crystal	space group	functional	volume of the unit cell (Z = 4) [Å³]	volume per atom [Å³]
TaWMo₂	Fm-3m, cubic	r2SCAN meta-GGA	258.6	16.16